ZrHf₂SiO₈ in #25; DFT-PBE; volume of the unit cell: 130.5 Å³; number of atoms in the cell: 12
GaPO₄ in #82; PBE+D4; volume of the unit cell: 172.0 Å³; number of atoms in the cell: 12
RaCr₂P₄O₁₄ in #2; r2SCAN+U; volume of the unit cell (Z = 1): 282.9 Å³
Ga₃Al₃P₅As in #1; DFT-PBEsol; volume of the unit cell (12 atoms): 248.2 Å³